DFT results

TaCu5Zn4 [P4/mmm] | DFT (r2SCAN) | average atomic basin volume of tantalum from Bader analysis 15.3 Å^3 | average atomic basin volume of copper from Bader analysis 13.0 Å^3 | average atomic basin volume of zinc from Bader analysis 12.2 Å^3
TlMnTiS3 [Cmcm] | DFT (r2SCAN) | average atomic basin volume of thallium from Bader analysis 27.9 Å^3 | average atomic basin volume of manganese from Bader analysis 11.8 Å^3 | average atomic basin volume of titanium from Bader analysis 9.8 Å^3 | average atomic basin volume of sulfur from Bader analysis 25.5 Å^3